{"formula": "YNi4Cu8", "sg": "I4/mmm", "xc": "DFT-r2SCAN", "volume [Å³/atom]": 12.4}